Tl2PdF3Br (space group Amm2) / DFT-PBEsol / cell volume (14 atoms): 303.0 Å³